Calculated properties

Crystal, Space group, System, Method, Result, lab value
BiRh₂Y₆, Immm, -, r²SCAN, energy above hull 66 meV/atom; cohesive energy 4.86 eV/atom; states at Fermi level 0.72 per eV per atom; unenhanced Sommerfeld coefficient 15.21 mJ/(mol K²); density 6.49 g/cm³; formation energy with spin-orbit coupling -0.641 eV/atom, -
Al₂RuTi, P-6m2, -, PBEsol, lowest optical phonon at the zone centre (negative if imaginary) 138.4 cm⁻¹; mean linear thermal expansion coefficient at 300 K 8.491 10⁻⁶/K; thermal expansion coefficient across the c axis at 300 K 7.991 10⁻⁶/K; thermal expansion coefficient along the c axis at 300 K 9.490 10⁻⁶/K; mean Grüneisen parameter at 300 K 1.478; heat capacity at constant pressure at 300 K 92.16 J/(mol K), -
gallium (Ga), P-1, -, r²SCAN, energy above hull 88 meV/atom; cohesive energy 2.75 eV/atom; states at Fermi level 0.34 per eV per atom; unenhanced Sommerfeld coefficient 0.80 mJ/(mol K²); density 6.38 g/cm³, "Ga (Cmce): Sommerfeld coefficient 0.596 mJ/(mol K²); Ga (orthorhombic, Cmce): cohesive energy 2.81 eV per atom, density 5.904 g/cm³"
A15 SnMo₃, -, -3% biaxial strain in the (001) plane, PBEsol+DMFT, electronic heat capacity coefficient γ 6.312 mJ/(mol K²), -
AlMn₂Ti₃, P4/mmm, -, r²SCAN, energy above hull 38 meV/atom; cohesive energy 4.27 eV/atom; states at Fermi level 0.43 per eV per atom; unenhanced Sommerfeld coefficient 6.06 mJ/(mol K²); density 5.51 g/cm³, -
PtRuTi, Amm2, -, r²SCAN, energy above hull 74 meV/atom; cohesive energy 6.27 eV/atom; states at Fermi level 0.71 per eV per atom; unenhanced Sommerfeld coefficient 5.01 mJ/(mol K²); density 12.99 g/cm³; formation energy with spin-orbit coupling -0.717 eV/atom, -
AlVFe₂, Fm-3m, -, r²SCAN, vibrational entropy (50 K) 1.2 J/(mol K); vibrational entropy (100 K) 12.0 J/(mol K); vibrational entropy (200 K) 47.6 J/(mol K); vibrational entropy (298 K) 78.8 J/(mol K); vibrational entropy (600 K) 142.4 J/(mol K); vibrational entropy (1000 K) 192.0 J/(mol K), -
VNa₂S₂F, C2/m, +1.12% shear strain between [010] and [100], PBEsol+DMFT, electronic heat capacity coefficient γ 11.796 mJ/(mol K²), -
Cd2Sn2As3P, C2, -, r2SCAN+rVV10, isochoric heat capacity (50 K) 73.6 J/(mol K); isochoric heat capacity (100 K) 131.2 J/(mol K); isochoric heat capacity (200 K) 175.2 J/(mol K); isochoric heat capacity (298 K) 188.0 J/(mol K); isochoric heat capacity (600 K) 196.8 J/(mol K); isochoric heat capacity (1000 K) 198.4 J/(mol K), -
PtLaSbO₆, P312, -, r²SCAN, vibrational entropy (50 K) 15.3 J/(mol K); vibrational entropy (100 K) 48.6 J/(mol K); vibrational entropy (200 K) 117.9 J/(mol K); vibrational entropy (298 K) 178.2 J/(mol K); vibrational entropy (600 K) 311.4 J/(mol K); vibrational entropy (1000 K) 420.3 J/(mol K), -
Cr4AlSiC2, P-6m2, -, r²SCAN, energy above hull 36 meV/atom; cohesive energy 4.79 eV/atom; states at Fermi level 0.43 per eV per atom; unenhanced Sommerfeld coefficient 8.08 mJ/(mol K²); density 5.43 g/cm³, -
LiMnO2, Pmmn, -, r2SCAN+U, vibrational entropy (50 K) 2.4 J/(mol K); vibrational entropy (100 K) 12.4 J/(mol K); vibrational entropy (200 K) 41.6 J/(mol K); vibrational entropy (298 K) 68.8 J/(mol K); vibrational entropy (600 K) 128.8 J/(mol K); vibrational entropy (1000 K) 177.6 J/(mol K), -
Al₆Co₅Pt, Cmmm, at 8 GPa, PBEsol+DMFT, electronic heat capacity coefficient γ 34.24 mJ/(mol K²), -
SnCoMg, P4/nmm, -, PBEsol+DMFT, electronic heat capacity coefficient γ 8.325 mJ/(mol K²), -
InPdTi, -, "film with its surfaces parallel to the (10-10) planes, about 8 Å thick, with Mg for the outermost In", PBEsol+DMFT, electronic heat capacity coefficient γ 10.839 mJ/(mol K²), -
RaN₂, C2/c, -, r²SCAN, isochoric heat capacity (50 K) 20.1 J/(mol K); isochoric heat capacity (100 K) 37.5 J/(mol K); isochoric heat capacity (200 K) 55.2 J/(mol K); isochoric heat capacity (298 K) 61.2 J/(mol K); isochoric heat capacity (600 K) 68.4 J/(mol K); isochoric heat capacity (1000 K) 71.7 J/(mol K), -